formula, symmetry, system, method, remark, result, observed
Co2NiPt, "I-4m2, No. 119", -, DFT-r2SCAN, -, volume 12.0 Å³/atom, -
La6Sb2AsSe3, C2/m, -, r2SCAN+rVV10, -, volume-normalized absorption cross section of a small nanosphere in water (400–700 nm) 11 μm²/μm³; volume-normalized absorption cross section of a small nanosphere in water (700–1350 nm) 17 μm²/μm³, -
AsS2, "P2_1, No. 4", "Se-for-S substitution (Se_S), site 2a at 0.4 0.82 0.25", DFT-HSE06, -, trap level Et − Ev (0/-2) 1.91 eV; trap depth Ec − Et (0/-2) 0.15 eV, -
Co4GeB, "Pnma, No. 62", -, "r2SCAN+DMFT at 600 K with a fixed double counting, paramagnetic, from the conductivity under 0.5 eV", -, "ħω_p (DMFT, σ(ω) integrated from 0 to 0.5 eV) 4.42 eV", -
LaNiZn, "C2/m, No. 12", -, DFT-r2SCAN, -, "Zn 3d PDOS per atom integrated over occupied states 9.9; zinc 3d band centre (filled states only, Fermi level at zero) -7.28 eV", -
Ge5Te4Se, "I4/mmm, No. 139", electron transport, HSE06 + spin-orbit coupling, -, thermopower S with 1e+19 carriers/cm³ at 600 K -304 μV K⁻¹; thermopower S with 1e+20 carriers/cm³ at 600 K -221 μV K⁻¹; thermopower S with 1e+21 carriers/cm³ at 600 K -104 μV K⁻¹, -
Sc4Mg3Bi, "C2/m, No. 12", -, DFT-r2SCAN, -, ΔHf -0.20 eV atom⁻¹, -
TiCoCuSn, "F-43m, No. 216", -, DFT-r2SCAN, -, m*_DOS (electrons) 1.5 m_0; effective density of states in the conduction band at 300 K 4.7e+19 cm^-3; spacing of the two lowest conduction bands in the spin channel of the CBM 0.58 eV; mh* 1.9 m_0; hole density-of-states effective mass 4.3 m_0; effective valence band density of states (300 K) 2.2e+20 cm^-3, -
C2H4N2S2, "P2_1/c, No. 14", at 2 GPa, rVV10, without LO-TO splitting, ω_max(Γ) 3067 cm-1, -
Pr2NpO4Se, "R-3m, No. 166", -, r2SCAN+U, -, volume 17.5 Å³/atom, -
BeHg2Te3, "P3m1, No. 156", -, DFT-PBEsol, -, min. optical phonon freq. at Γ (imag. as negative) 19.50 cm-1, -
Ba2VN3, "Cmce, No. 64", -, r2SCAN + spin-orbit coupling, -, magnitude of the valence-band spin splitting 0.00 meV; spin-splitting parameter α of the valence band 0.00 eV Å; conduction-electron spin splitting 0.00 meV; spin-splitting coefficient αCB 0.00 eV Å, -
K2HfF6, C2/c, -, r2SCAN shifted to the HSE06 gap, -, threshold energy for direct absorption of 1 per micrometer 9.22 eV; calculated onset energy in excess of the band gap Eg 0.43 eV; threshold energy for direct absorption of 10 per micrometer 9.59 eV; direct absorption coefficient at 589 nm 0.00 per μm; ideal solar cell efficiency for a 0.5 μm thick absorber with direct absorption only 0.0 %, -
BiScO4, "P2/c, No. 13", electron transport, HSE06 + spin-orbit coupling, -, thermopower S with 1e+18 carriers/cm³ at 900 K -566 μV K⁻¹; thermopower S with 1e+19 carriers/cm³ at 900 K -370 μV K⁻¹; thermopower S with 1e+20 carriers/cm³ at 900 K -197 μV K⁻¹; thermopower S with 1e+21 carriers/cm³ at 900 K -91 μV K⁻¹, -
Ca2MnO4 (dicalcium manganate), "I4_1/acd, No. 142", -, DFT-r2SCAN, -, density ρ 4.12 g/cc; formation energy ΔEcp relative to the most competing phases -14 meV/atom; E_coh per atom 5.50 eV atom⁻¹, "Ca2MnO4 (K2NiF4 type, I4/mmm): density 4.067 g/cm³ (powder, 298 K, from measured lattice constants, X-ray density)"
AlxGa1−xN (x = 0.1875)/In0.1875Al0.0625Ga0.75N interface (substrate: Al0.1875Ga0.8125N(0001)), -, -, HSE06 + spin-orbit coupling, this method failed a lab check: barrier for holes, VBO (Al0.1875Ga0.8125N − In0.1875Al0.0625Ga0.75N) -0.297 eV, -